First-principles data

At the DFT-r2SCAN level, Y5RuAu4 intermetallic (space group P4/mmm) shows a C11 of 151 GPa, a C12 of 70.9 GPa, a C13 of 75.5 GPa, a C33 of 146 GPa, a C44 of 35.8 GPa and a C66 of 34.1 GPa.
According to PBEsol+DMFT, a neutral S-on-Te antisite in Cu2STe (space group I-42d) (32-atom cell) has a largest long-lived d-shell local moment in the paramagnetic state of 0.020 μB and a max. instantaneous d moment of 0.448 μB.